crystal; space group; theory; result
MnNa2Cl4; Pbam, no. 55; r2SCAN+U shifted to the HSE06 gap; "refractive index extrapolated to infinite wavelength 1.68; high-frequency dielectric constant ε∞ 2.83; n(589 nm) 1.71; static electronic birefringence 0.009; Δn at 589 nm 0.010; reciprocal dispersive power 44"
InAlN2; Pmc21; r2SCAN shifted to the HSE06 gap; "refractive index extrapolated to infinite wavelength 2.26; high-frequency dielectric constant ε∞ 5.09; n(589 nm) 2.37; static electronic birefringence 0.059; Δn at 589 nm 0.051; energy at which direct absorption first reaches 1 per micrometre 2.58 eV"